Within LDA, Ta [Im-3m] is found to have a cell volume of 34.23 Å³, a number of atoms in the cell of 2 and a volume per atom of 17.11 Å³.